Q: What does AM05 give for tetragonal AgAl6Co4Rh (I4/mmm, no. 139)?
A: The computed VBM–CBM gap is 0.00 eV.

Q: What does HSE give for orthorhombic Al2CaSr (Amm2, no. 38)?
A: The bulk modulus B_0 is 27 GPa.

Task: estimate the r²SCAN result for orthorhombic NbSnTi (Cmcm, no. 63).
Answer: shear modulus of elasticity 62.0 GPa, Young's modulus 161 GPa, Poisson's ratio 0.30, ρ 7.69 g/cm3, bulk modulus of elasticity 134 GPa and universal anisotropy index A^U 0.39

Q: What does GGA-PBEsol give for HfRhPtIn (I-4m2)?
A: The E_f is -0.80 eV atom⁻¹.

Task: estimate the r²SCAN+rVV10 result for Ge14Sb20Se66 glass (at.%) (remark: a learned potential made the glass).
Answer: harmonic specific heat at 100 K 0.207 kJ/(kg K), harmonic specific heat at 150 K 0.243 kJ/(kg K), harmonic specific heat at 200 K 0.260 kJ/(kg K), harmonic specific heat at 250 K 0.269 kJ/(kg K), harmonic specific heat at 300 K 0.275 kJ/(kg K) and harmonic specific heat at 400 K 0.280 kJ/(kg K)

Task: estimate the r²SCAN result for Li2TlRhF6 (C2/c).
Answer: b-axis hole mass m_h,b 3.9 m_e, hole effective mass m_h* at 3° to the [10−1] axis 12 m_e and hole effective mass m_h* at 21° to the [101] axis 14 m_e

Q: What does r²SCAN give for rhombohedral AgBiO3 (R-3, no. 148)?
A: The oxygen 2p occupation number per atom is 4.9 and the band center ε_2p − E_F of occupied O states is -3.06 eV.

Task: estimate the r²SCAN result for an orthorhombic HoLiSn2Te4(100) slab (Cmmm, no. 65) (against: TiO2) (remark: about 0.5 eV less on a face of like energy; 4f levels left out).
Answer: surface ionization potential (semilocal DFT) 4.22 eV and semilocal electron affinity χ = E_vac − E_C 3.74 eV

Task: estimate the r²SCAN result for trigonal MgS3Se3Zn5 (P3m1, no. 156) (+2.4% biaxial strain in the (0001) plane).
Answer: ε(0) 9.1

Q: What does DFT-LDA give for P substituting for N in ZnGaNO (Pca21) (1 in 8) (remark: doubtful: it includes the strain energy of another functional's geometry)?
A: The substitution energy E_sub is 2.09 eV.

Task: estimate the r²SCAN+rVV10 result for Tb10B2Br15 (P-1).
Answer: E_f -1.78 eV atom⁻¹

Q: What does r²SCAN+rVV10 give for TbErI6 (C2)?
A: The hole DOS mass m_dh is 2.3 m_e, the effective density of states in the valence band at 300 K is 9e+19 per cm³ and the energy spacing of the two uppermost valence bands is 0.00 eV.

Task: estimate the r²SCAN result for cubic Fe3Zn (Fm-3m, no. 225).
Answer: net magnetic moment μ 1.97 μB/atom

Q: What does GGA-PBEsol give for orthorhombic Ga2IrSc (Cmcm, no. 63) (-1.5% uniaxial strain along [010])?
A: The density of electronic states g(E) within roughly 0.2 eV on either side of the Fermi level is 0.576 states/eV per atom, the energy relative to the unstrained structure is 1.669 meV atom⁻¹ and the applied uniaxial stress (σ > 0 for tension) is -2.138 GPa.

Task: estimate the HSE06+D3(BJ) result for rhombohedral AcClHI (R3m, no. 160).
Answer: computed VBM–CBM gap 4.88 eV

Task: estimate the r²SCAN+D3(BJ) result for HfO4Zr (Pc, no. 7).
Answer: average ε_∞ 4.698 and n_avg (long-wavelength limit, mean over directions) 2.167

Q: What does r²SCAN give for tetragonal AmKNaNbO5 (P4/nmm, no. 129)?
A: The m* of holes parallel to the (001) plane is 12 m_e.

Task: estimate the r²SCAN result for monoclinic Al2Pd3Ti4 (C2/m, no. 12).
Answer: ρλ along the worst axis 27.1 ×10⁻¹⁶ Ω m²

Task: estimate the r²SCAN+rVV10 result for orthorhombic La5SbSe4 (Immm, no. 71).
Answer: 44 component of the elastic stiffness tensor in Voigt notation 20.0 GPa, 55 component of the elastic stiffness tensor in Voigt notation 78.8 GPa and 66 component of the elastic stiffness tensor in Voigt notation 19.8 GPa

Q: What does r²SCAN give for rhombohedral Al4C5Ti2 (R-3m, no. 166) (remark: metallic, and in good metals electrons carry most of the heat)?
A: The B/G is 1.51, the longitudinal speed of sound is 10.1 km s⁻¹, the shear wave velocity is 6.01 km s⁻¹, the average sound speed v_avg is 6.66 km s⁻¹, the Debye characteristic temperature is 894 K and the κ_ph,min is 2.5 W m-1 K-1.

Task: estimate the r²SCAN+rVV10 with HSE06 band edges result for Fd-3m La2Sn2O7(100) on P63mc ZnO(11-20).
Answer: ΔE_v (film relative to the substrate) -0.0969 eV and ΔE_c (film relative to the substrate) 1.82 eV

Q: What does r²SCAN+rVV10 give for triclinic AgBSe2 (P-1, no. 2)?
A: The hole effective mass m_h* at 13° to the [11−1] axis is 0.29 m_e, the hole effective mass m_h* at 20° to the [1−10] axis is 1.5 m_e and the hole effective mass m_h* at 11° to the [111] axis is 4.3 m_e.

Task: estimate the r²SCAN result for Mo2Si (I4/mcm).
Answer: electron–phonon coupling constant λ 0.67, percentage of the electron-phonon coupling constant λ from the three lowest branches 29 %, superconducting critical temperature T_c 5.1 K, anisotropic T_c 5.2 K, Tc (McMillan) 5.4 K and Allen–Dynes T_c 5.6 K

Q: What does r²SCAN give for trigonal Mn8Nb3Ru (P3m1, no. 156)?
A: The ρλ along the worst axis is 70.4 ×10⁻¹⁶ Ω m².